Computed values

PET-OMat-S (machine-learned potential) predicts that orthorhombic Rh<sub>2</sub>IrW [Cmcm, no. 63] has a volume of the unit cell (Z = 4) of 231.2 Å³.
PBE+D3(BJ) gives monoclinic ZrHfI<sub>4</sub>Cl<sub>4</sub> [P2, no. 3] a unit cell volume of 342.9 Å³ and a number of formula units Z of 1.
r2SCAN+U predicts that triclinic FeCo<sub>3</sub>F<sub>12</sub> [P-1, no. 2] has a unit-cell volume of 683.0 Å³ and a number of formula units Z of 3.
DFT (r2SCAN) gives rhombohedral ordered Cd<sub>0.5</sub>Zn<sub>0.5</sub>Te [R3m, no. 160] a conventional cell volume (hexagonal axes, 12 atoms) of 378.8 Å³.
DFT (LDA) predicts that rhombohedral Al<sub>4</sub>BP<sub>5</sub> [R3m, no. 160] has a cell volume (hexagonal axes) of 553.4 Å³ and a number of atoms in the cell of 30.
DFT (r2SCAN) gives W2RuCo2Si4 [P3m1] a volume of the conventional unit cell (Z = 1) of 129.6 Å³.
AM05 gives monoclinic BeP [C2/m, no. 12] a unit cell volume (Z = 4) of 117.0 Å³.
DFT (r2SCAN) predicts that trigonal TaSrAsO<sub>6</sub> [P312, no. 149] has a cell volume (9 atoms) of 121.7 Å³.
PET-OMAD-S+D3(BJ) (machine-learned potential) gives orthorhombic ordered ZrTe<sub>0.5</sub>Se<sub>1.5</sub> [Pmn2<sub>1</sub>, no. 31] a cell volume of 287.9 Å³ and a number of atoms in the cell of 12.
r2SCANh gives orthorhombic SnSr<sub>2</sub>O<sub>4</sub> [Cmce, no. 64] a unit cell volume of 412.7 Å³, a number of atoms in the cell of 28 and a volume per atom of 14.74 Å³.
rev-vdW-DF2 gives NaCl-type ZrS a unit cell volume (8 atoms) of 141.4 Å³.
DFT (r2SCAN) predicts that orthorhombic ZnCu<sub>2</sub>SiSe<sub>4</sub> [Pmn2<sub>1</sub>, no. 31] has a volume of the unit cell (16 atoms) of 338.1 Å³.
DFT (r2SCAN) predicts that orthorhombic CdSmCsSe<sub>3</sub> [Cmcm, no. 63] has a unit cell volume of 790.6 Å³ and a number of formula units Z of 4.
DFT (r2SCAN) predicts that rhombohedral Mo<sub>3</sub>NbTi<sub>2</sub> [R-3m, no. 166] has a cell volume (hexagonal axes, Z = 3) of 310.1 Å³.
r2SCAN+SOC predicts that tetragonal In<sub>3</sub>AuTi<sub>4</sub> [P4/mmm, no. 123] has a unit cell volume of 146.8 Å³ and a number of atoms in the cell of 8.
r2SCAN+U predicts that rhombohedral CrCo<sub>2</sub>AsO<sub>6</sub> [R3, no. 146] has a cell volume (hexagonal axes, 30 atoms) of 297.3 Å³.
PET-MAD-S 1.6 (machine-learned potential) gives tetragonal CaRbCsF<sub>4</sub> [I4mm, no. 107] a unit cell volume of 287.9 Å³ and a number of formula units Z of 2.
PET-OMat-S (machine-learned potential) predicts that cubic ordered Zn<sub>0.25</sub>Cd<sub>0.75</sub>S [P-43m, no. 215] has a unit-cell volume of 196.3 Å³, a number of atoms in the cell of 8 and a volume per atom of 24.54 Å³.
HSE06+D3 gives rocksalt NbC a volume of the conventional unit cell of 85.76 Å³ and a number of formula units Z of 4.
DFT (r2SCAN) predicts that orthorhombic GaAl<sub>2</sub>MgBa [F222, no. 22] has a unit-cell volume (20 atoms) of 495.6 Å³ and a volume per atom of 24.78 Å³.
DFT (r2SCAN) gives monoclinic Yb<sub>3</sub>OSF<sub>5</sub> [Pm, no. 6] a unit cell volume of 268.2 Å³ and a number of formula units Z of 2.
DFT-PBE predicts that beta-MoGe2 [I4/mmm] has a cell volume of 92.09 Å³ and a number of formula units Z of 2.
HSE06+D3 gives SbOCl [P21/m] a cell volume V of 127.7 Å³ and a number of atoms in the cell of 6.
DFT (r2SCAN) predicts that trigonal GaCuAg [P3m1, no. 156] has a cell volume V (Z = 1) of 45.05 Å³.
DFT (r2SCAN) gives triclinic Al<sub>5</sub>Sc<sub>3</sub>Y<sub>16</sub>O<sub>36</sub> [P1, no. 1] a unit cell volume (Z = 1) of 840.3 Å³ and a volume per atom of 14.01 Å³.
hybrid DFT (HSE06) predicts that tetragonal GaIr<sub>2</sub>Nb [I4/mmm, no. 139] has a unit cell volume (Z = 2) of 119.0 Å³.
hybrid DFT (HSE06) predicts that orthorhombic HfSr<sub>2</sub>O<sub>4</sub> [Pbam, no. 55] has a volume of the unit cell of 207.7 Å³ and a number of atoms in the cell of 14.
r2SCAN+rVV10 predicts that chalcopyrite MgSiN<sub>2</sub> has a cell volume of 168.2 Å³, a number of formula units Z of 4 and a volume per atom of 10.51 Å³.
DFT-PBEsol gives Mn2AlB2 MAB phase [Cmmm] a unit cell volume (Z = 2) of 88.31 Å³ and a volume per atom of 8.831 Å³.
r2SCAN+rVV10 predicts that hexagonal Bi<sub>5</sub>Ta<sub>3</sub> [P6/mmm, no. 191] has a volume of the conventional unit cell of 443.7 Å³ and a number of formula units Z of 2.
SevenNet-l3i5 (machine-learned potential) gives K2MnI6 [Fm-3m] a unit-cell volume (Z = 4) of 1410 Å³.
r2SCAN+rVV10 gives triclinic Au<sub>3</sub>Sc<sub>2</sub>P<sub>4</sub> [P-1, no. 2] a cell volume of 1405 Å³, a number of formula units Z of 8 and a volume per atom of 19.51 Å³.